Simulation summary

compound	symmetry	method	result
SrRu$_{2}$Zn$_{2}$B	P4/mmm	r2SCAN	cell volume V (Z = 1) 100.1 Å³
CaMg$_{4}$Cd$_{2}$	P4$_{2}$/mnm	r2SCAN	unit cell volume (14 atoms) 342.9 Å³
ScRh$_{4}$Be$_{6}$	P-6m2	r2SCAN	cell volume (Z = 1) 128.9 Å³
Co3Cu2Al	C2/m	PBEsol	volume of the unit cell (Z = 2) 134.9 Å³; volume per atom 11.24 Å³